Calculated properties

K₄H₂ClBr in No. 10, -1.5% biaxial strain in the (001) plane | GGA-PBEsol | cell volume per atom: 27.2 A^3/atom
Mg7CuO8 in R-3m, at 15 GPa | GGA-PBEsol | cell volume per atom: 8.6 A^3/atom
Sc₄ZrNi₅ in No. 123 | r²SCAN | cell volume per atom: 15.8 A^3/atom
CaPd₂P₂ in No. 129 | r²SCAN | cell volume per atom: 17.2 A^3/atom
In7P2As3Sb2 in R3m, +1% uniaxial strain along [0001] | GGA-PBEsol | cell volume per atom: 29.3 A^3/atom
Ca₃Cu₂In₃ in No. 12 | r²SCAN | cell volume per atom: 24.5 A^3/atom
Fr₂LiTaTe₄ in No. 70 | r2SCAN+rVV10 | cell volume per atom: 41.9 A^3/atom